At the r²SCAN+D4 level, P<sub>2</sub>H<sub>4</sub>S<sub>2</sub> in #15 shows a calculated band gap of 2.77 eV.
According to WC, InGaAlP3 in Imm2 has a calculated band gap of 1.46 eV.
According to r2SCAN meta-GGA, Cs3Pd6Se8 in Amm2 has a density of 5.27 g/cm³, an energy above competing phases of 33 meV/atom, a cohesive energy of 3.49 eV/atom and a states at Fermi level of 0.44 per eV per atom.
At the r²SCAN+rVV10 level, Hg<sub>3</sub>SbS<sub>4</sub>Cl in #146 shows a volume of 26.2 Å³ per atom.